When monoclinic SrZnB2O5 in C2 is calculated with r²SCAN+D4, the lowest Γ-point phonon frequency excluding acoustic modes (imaginary reported as negative) is 103.0 cm-1, the relative permittivity ε_r (electronic contribution, averaged over directions) is 2.894 and the static refractive index n(0) averaged over directions is 1.701.
We ran r²SCAN+U on rhombohedral KNa2UF6 in R3 and found that its formation energy from the elements is -3.3 eV per atom.
We ran DFT-r2SCAN on Co2ZnGa2 in P4/mbm and found that its magnetic moment is 0.3 μ_B/atom.
When hexagonal HfCoSn in P-62m is calculated with DFT-r2SCAN, the number of electrons in occupied 5d states per Hf atom is 3.2, the DOS-weighted average of E − E_F over occupied Hf 5d states is -2.66 eV, the number of electrons in occupied 3d states per Co atom is 7.9, the DOS-weighted average of E − E_F over occupied Co 3d states is -2.11 eV, the number of electrons in occupied 5s states per Sn atom is 1.3 and the DOS-weighted average of E − E_F over occupied Sn 5s states is -8.59 eV.
We ran DFT-r2SCAN on monoclinic CaMg(AsO4)F in C2/c (temperature: 300 K) and found that its κ_L is 2.4 W m-1 K-1, its κ_L (isotopically pure) is 2.4 W m-1 K-1, its lattice thermal conductivity of a polycrystal with 100 nm grains is 2.2 W m-1 K-1, its phonon thermal diffusivity D_ph is 0.95 mm²/s, its constant-volume heat capacity is 2.55 MJ/(m³ K) and its heat-capacity-weighted anharmonic phonon linewidth as a percentage of frequency is 4.0.
When cubic BaNiSb in P213 is calculated with r²SCAN+rVV10, the ⟨q_Bader⟩(Ba) is 1.23 e, the ⟨q_Bader⟩(Ni) is -0.47 e and the ⟨q_Bader⟩(Sb) is -0.76 e.
We ran DFT-r2SCAN on Y2Pd3PtAl4 in P-4m2 and found that its density of states at the Fermi energy is 0.66 per eV per atom.
We ran r²SCAN+U on orthorhombic CsNpBr4 in Cmcm and found that its ⟨q_Bader⟩(Cs) is 0.88 e, its ⟨q_Bader⟩(Np) is 2.00 e and its ⟨q_Bader⟩(Br) is -0.72 e.